Calculated properties

| Crystal | Space group | System | Theory | Remark | Result | expt. |
|---|---|---|---|---|---|---|
| CoAsS(010) grown on PbSb₂O₆(101̄2) | - | - | r2SCAN+rVV10 | - | ideal work of separation 0.72 J/m²; shortest film–substrate distance 2.08 Å; interfacial dipole energy -0.32 eV | - |
| Sr₂PdSnO₆ | P2₁/c | - | r²SCAN | - | electric field gradient V_zz at Sr -4.84 ×10²¹ V/m²; EFG asymmetry (Sr) 0.57; abs(C_Q) for Sr 35.7 MHz; highest nuclear quadrupole resonance frequency of strontium 5.79 MHz; electric field gradient V_zz at Sn 0.61 ×10²¹ V/m²; EFG asymmetry (Sn) 0.80 | - |
| Ag2Se | Pnma | electrons | r2SCAN + spin-orbit coupling | The undoped crystal's own electrons and holes change the coefficient by 10 μV/K or more up to 10¹⁹ per cm³ at 300 K, up to 10²⁰ at 600 K and up to 10²⁰ at 900 K, and the second set's often at heavier doping and lower temperature too. Those values, of which some even have their sign reversed, hang on the gap, and on giving electrons and holes the same relaxation time. r2SCAN usually makes a gap too narrow. HSE06 gives these bands a gap of 0.28 eV | thermoelectric power at 900 K and a carrier density of 1e+18 cm⁻³ 14 μV K⁻¹; thermoelectric power at 900 K and a carrier density of 1e+19 cm⁻³ 4 μV K⁻¹; thermoelectric power at 900 K and a carrier density of 1e+20 cm⁻³ -66 μV K⁻¹ | - |
| TiNi₃Al₂ | P3̄m1 | - | r²SCAN | - | wavelength of the reflectance dip 560 nm; R_min at the reflectivity dip 44 % | - |
| Hg3Se2Cl2 | I213 | at 300 K | r2SCAN+rVV10 | - | median heat-carrier MFP 25 nm; median v_g of heat-carrying phonons 1.0 km s⁻¹; median lifetime of heat-carrying phonons 25 ps | - |
| NiAs(101̄0) grown on NbAs₂(201̄) | - | - | r2SCAN+rVV10 | - | ideal work of separation 1.28 J/m²; shortest film–substrate distance 2.43 Å; contact potential difference (CPD) -0.0635 eV | - |
| AgGa₃As₂Se₂ | P4̄m2 | - | r²SCAN | - | mean atoms-in-molecules (AIM) basin volume for Ag 23.7 Å³; mean atoms-in-molecules (AIM) basin volume for Ga 16.1 Å³; mean atoms-in-molecules (AIM) basin volume for As 28.6 Å³; mean atoms-in-molecules (AIM) basin volume for Se 30.8 Å³ | - |
| Nb₉Sn₄C₆ | R3̄m | - | GGA-PBEsol | - | mass per unit volume 8.37 g/cm3; formation energy with respect to competing phases 37 meV atom⁻¹; density of states at the Fermi energy 0.51 per eV per atom | - |
| Ba₂Bi₂O₅ | P2₁/c | electrons | HSE06 + spin-orbit coupling | - | highest power factor normalised by the relaxation time at 300 K 3.2 ×10¹⁰ W/(m K² s); highest power factor normalised by the relaxation time at 600 K 8.7 ×10¹⁰ W/(m K² s); highest power factor normalised by the relaxation time at 900 K 14 ×10¹⁰ W/(m K² s) | - |
| Ba2Ga3Al | Fmmm | - | r²SCAN | - | interband ε_2 at 0.5 eV 27; interband ε_2 at 0.75 eV 22; interband ε_2 at 1 eV 27; interband ε_2 at 1.25 eV 24; interband ε_2 at 1.5 eV 13; interband ε_2 at 2 eV 4.8 | - |
| zinc-blende copper monobromide | - | - | GGA-PBE | - | lattice parameter a 5.724 Å | a = 5.691 Å (sphalerite, 298 K) |
| chalcopyrite silver selenogallate | I4̄2d | - | r²SCAN | - | coefficient of thermal expansion (CTE) in the a direction at 300 K 13.5 ×10⁻⁶ K⁻¹; coefficient of linear thermal expansion (CLTE) parallel to b at 300 K 13.5 ×10⁻⁶ K⁻¹; c-axis CTE at 300 K -6.2 ×10⁻⁶ K⁻¹ | linear thermal expansion coefficient = 7.1 10⁻⁶/K (300 K), linear thermal expansion coefficient = -15 10⁻⁶/K (single crystal, along c) |